crystal & space group & case & functional & adsorption energy of atomic hydrogen on a surface anion [eV] \\
\hline
Li4NiSn4O12 & Pc & (100) surface & r2SCAN & -2.53 \\